Calculated properties

crystal	symmetry	theory	remark	net magnetic moment per formula unit [μB]
NiTaP₂	Pnma, No. 62	PBE	-	0.00
delta-TaN	-	r²SCAN	-	0.00
LaSiO	P-3m1	r²SCAN	-	0.00
MgCd₂CoO₄	Cm, No. 8	optB88-vdW	-	0.00
NaCrSe₂	P3̄m1, No. 164	PBEsol	another spin order may be lower	3.0
wurtzite BAs	-	r²SCAN	-	0.00
RaNbO₃	P6₃/mmc, No. 194	r²SCAN	-	0.00
Bi₂FeAlO₆	P4/mmm, No. 123	r²SCAN	another spin order may be lower	4.99
CrTiO5	Cc	r²SCAN	-	0.00
MgCu₃O₄	P3m1, No. 156	RPBE	doubtful; another spin order may be lower	0.64
SrYbAuAs	F4̄3m, No. 216	PBE	-	0.00
K₄Ac₃NpTe₈	R3̄m, No. 166	r²SCAN+rVV10	-	4.0
MnGaO₃	Pmma, No. 51	r²SCAN	-	0.00
Sr₃Bi₂O	Cmcm, No. 63	r²SCAN	-	0.00
CuTiO₂(TeO₃)	P1̄, No. 2	r²SCAN+rVV10	the magnetic order is undecided	1.00
PrRu₂B	Pnma, No. 62	r²SCAN	4f moments left out	0.00
LiCaVO₄	Cmcm, No. 63	PBE+U	-	0.00
Dy6MgSc2HfSe11S3	P2/m	r²SCAN+rVV10	4f moments left out	0.00
MgLa₂CoO₆	R3̄, No. 148	optB86b-vdW	other calculations of this phase find no net moment	1.00
Gd₂CuO₄	I4/mmm, No. 139	r²SCAN+U	-	0.00
Tl₃FeF₆	P2₁/c, No. 14	r²SCAN+U	-	0.00
IrNiAg₃Pt₂	Cm, No. 8	HSE12	another spin order may be lower	2.48
RbHfF₅	Cmce, No. 64	r²SCAN	-	0.00
Sc₃RhCo₂Sn₃	P6̄2m, No. 189	PBE	another spin order may be lower	0.66
Pb₂Sc₅Zr₂N₆	I4/mmm, No. 139	r²SCAN+rVV10	the magnetic order is undecided	0.53
KMn₃CuAs₃	P4mm, No. 99	r²SCAN	-	0.00
K₃MnF₆	P2₁/c, No. 14	r²SCAN+U	the magnetic order is undecided	4.0
YCr₂H₆	Pmma, No. 51	PBEsol	-	0.00
LaBN₂	P1̄, No. 2	r²SCAN+rVV10	-	0.00
CaFeSi₂O₆	C2/c, No. 15	vdW-DF-cx	in its own antiferromagnetic order	0.00
K₂Tl₂Ni₃Cl₁₀	C2/m, No. 12	r²SCAN+U	-	0.00
As₂Cl₄	P1̄, No. 2	rev-vdW-DF2	-	0.00